Calculated properties

compound; space group; functional; total magnetic moment [μB/formula unit]
Ge2Na2Se5; Pna21, orthorhombic; r2SCAN+rVV10; 0.00